When Mn2OF3 (Pnma, #62) is calculated with r²SCAN+U, the energy above hull (E_hull) is 54 meV/atom and the mass density is 4.14 g cm⁻³.

When palmierite-type Sr3V2O8 (uniaxial [1-100] strain of +1.5%, laterally clamped) is calculated with MACE-MPA-0 (machine-learned potential), the total energy per atom referenced to zero strain is 1.005 meV/atom and the uniaxial stress (tension positive) is 1.421 GPa.

We ran r²SCAN+rVV10 on Bi3SbTe6 (R-3m, #166) (at T = 300 K) and found that its lattice thermal conductivity is 1.2 W m-1 K-1, its isotopically pure lattice thermal conductivity is 1.2 W m-1 K-1, its lattice thermal conductivity κ_L for 100 nm grains is 0.89 W m-1 K-1, its phononic thermal diffusivity is 1.1 mm²/s, its isochoric heat capacity Cv is 1.18 MJ/(m³ K) and its mode-heat-capacity-weighted average anharmonic linewidth as a percentage of frequency is 2.6. Experimentally, Bi1.5Sb0.5Te3 (alloy, R-3m) has a thermal conductivity of 0.79 W/(m K) (single crystal, in the basal plane, 298 K, lattice part, p-type).

We ran r²SCAN on Fe2CoRhN (P4/mmm, #123) and found that its spontaneous magnetization is 1.78 T and its spin polarization ratio at the Fermi level is -69 %.

We ran r²SCAN on Mn3Al4Si2 (C2, #5) and found that its minimum manganese–silicon bond distance d_min is 2.43 angstrom, its minimum manganese–aluminum bond distance d_min is 2.48 angstrom and its minimum Al–Al interatomic distance is 2.54 angstrom.

We ran r²SCAN on ScPd3 deposited on Si(001) and found that its γ_int is 0.11 J/m2.

We ran PBE0 on Y2ScGaN4 (Cmmm, #65) (lattice fixed to that of Y2ScInN4) and found that its theoretical electronic band gap is 2.35 eV.

We ran r²SCAN+U on CuTa16Mo7O48 (P1, #1) and found that its E_form is -2.73 eV per atom.